First-principles data

Crystal  Space group  Functional  Result
CaH2  P4/nmm  DFT-PBEsol  cell volume 70.14 Å³; number of atoms in the cell 6
CeIr5  P6/mmm  r2SCAN+SOC  unit cell volume (Z = 1) 104.1 Å³; volume per atom 17.36 Å³